With r2SCAN+U shifted to the HSE06 gap, we obtain for Br2CeI4Na3 in C2, No. 5 an absorption threshold for vertical transitions at α = 1 μm⁻¹ of 5.02 eV, a calculated offset of the absorption onset above the band gap of 0.74 eV, an absorption threshold for vertical transitions at α = 10 μm⁻¹ of 6.05 eV, a coefficient of direct absorption for 589 nm light of 0.00 per μm and a η_max of an ideal 0.5 μm thick solar cell (direct transitions only) of 0.0 %.
Calculations on CsI8In2Rb in R-3, No. 148 with r2SCAN+rVV10 shifted to the HSE06 gap yield an absorption threshold for vertical transitions at α = 1 μm⁻¹ of 3.48 eV, a calculated offset of the absorption onset above the band gap of 0.02 eV, an absorption threshold for vertical transitions at α = 10 μm⁻¹ of 3.83 eV, a coefficient of direct absorption for 589 nm light of 0.00 per μm and a η_max of an ideal 0.5 μm thick solar cell (direct transitions only) of 1.3 %.
With r2SCAN+rVV10 shifted to the HSE06 gap, we obtain for ClI3K4 in Cmmm, No. 65 an absorption threshold for vertical transitions at α = 1 μm⁻¹ of 4.98 eV, a calculated offset of the absorption onset above the band gap of 0.12 eV, an absorption threshold for vertical transitions at α = 10 μm⁻¹ of 6.11 eV, a coefficient of direct absorption for 589 nm light of 0.00 per μm and a η_max of an ideal 0.5 μm thick solar cell (direct transitions only) of 0.0 %.
With r2SCAN shifted to the HSE06 gap, we obtain for CdO7Rb4Si2 in P-1, No. 2 an absorption threshold for vertical transitions at α = 1 μm⁻¹ of 4.96 eV, a calculated offset of the absorption onset above the band gap of 1.07 eV, an absorption threshold for vertical transitions at α = 10 μm⁻¹ of 5.83 eV, a coefficient of direct absorption for 589 nm light of 0.00 per μm and a η_max of an ideal 0.5 μm thick solar cell (direct transitions only) of 0.0 %.
Calculations on Al2Cl8NaRb in R-3, No. 148 with r2SCAN+rVV10 shifted to the HSE06 gap yield an absorption threshold for vertical transitions at α = 1 μm⁻¹ of 7.12 eV, a calculated offset of the absorption onset above the band gap of 0.19 eV, an absorption threshold for vertical transitions at α = 10 μm⁻¹ of 7.83 eV, a coefficient of direct absorption for 589 nm light of 0.00 per μm and a η_max of an ideal 0.5 μm thick solar cell (direct transitions only) of 0.0 %.
With r2SCAN shifted to the HSE06 gap, we obtain for BaLa7Mg5Nb3O24 in P1, No. 1 an absorption threshold for vertical transitions at α = 1 μm⁻¹ of 4.91 eV, a calculated offset of the absorption onset above the band gap of 0.20 eV, an absorption threshold for vertical transitions at α = 10 μm⁻¹ of 5.34 eV, a coefficient of direct absorption for 589 nm light of 0.00 per μm and a η_max of an ideal 0.5 μm thick solar cell (direct transitions only) of 0.0 %.
Calculations on C26H30N2NiO4P2S4 in P-1, No. 2 with r2SCAN+rVV10 shifted to the HSE06 gap yield an absorption threshold for vertical transitions at α = 1 μm⁻¹ of 3.66 eV, a calculated offset of the absorption onset above the band gap of 0.21 eV, an absorption threshold for vertical transitions at α = 10 μm⁻¹ of 4.45 eV, a coefficient of direct absorption for 589 nm light of 0.00 per μm and a η_max of an ideal 0.5 μm thick solar cell (direct transitions only) of 0.5 %.
With r2SCAN shifted to the HSE06 gap, we obtain for ClCuLaNb2O7 in Pbam, No. 55 an absorption threshold for vertical transitions at α = 1 μm⁻¹ of 3.35 eV, a calculated offset of the absorption onset above the band gap of 0.49 eV, an absorption threshold for vertical transitions at α = 10 μm⁻¹ of 3.44 eV, a coefficient of direct absorption for 589 nm light of 0.00 per μm and a η_max of an ideal 0.5 μm thick solar cell (direct transitions only) of 1.9 %.
Calculations on C11H13BrN2O2 in P21 with r2SCAN+rVV10 shifted to the HSE06 gap yield an absorption threshold for vertical transitions at α = 1 μm⁻¹ of 4.18 eV, a calculated offset of the absorption onset above the band gap of 0.00 eV, an absorption threshold for vertical transitions at α = 10 μm⁻¹ of 4.22 eV, a coefficient of direct absorption for 589 nm light of 0.00 per μm and a η_max of an ideal 0.5 μm thick solar cell (direct transitions only) of 0.0 %.
With r2SCAN+U shifted to the HSE06 gap, we obtain for CrF5In in Immm, No. 71 an absorption threshold for vertical transitions at α = 1 μm⁻¹ of 4.52 eV, a calculated offset of the absorption onset above the band gap of 1.29 eV, an absorption threshold for vertical transitions at α = 10 μm⁻¹ of 7.05 eV, a coefficient of direct absorption for 589 nm light of 0.00 per μm and a η_max of an ideal 0.5 μm thick solar cell (direct transitions only) of 0.7 %.
With r2SCAN shifted to the HSE06 gap, we obtain for hexagonal europium hydroxide an absorption threshold for vertical transitions at α = 1 μm⁻¹ of 3.37 eV, a calculated offset of the absorption onset above the band gap of 0.08 eV, an absorption threshold for vertical transitions at α = 10 μm⁻¹ of 3.47 eV, a coefficient of direct absorption for 589 nm light of 0.00 per μm and a η_max of an ideal 0.5 μm thick solar cell (direct transitions only) of 1.8 %.
With r2SCAN shifted to the HSE06 gap, we obtain for AlCrS3 in Pnma, No. 62 an absorption threshold for vertical transitions at α = 1 μm⁻¹ of 3.16 eV, a calculated offset of the absorption onset above the band gap of 0.19 eV, an absorption threshold for vertical transitions at α = 10 μm⁻¹ of 3.38 eV, a coefficient of direct absorption for 589 nm light of 0.00 per μm and a η_max of an ideal 0.5 μm thick solar cell (direct transitions only) of 3.1 %.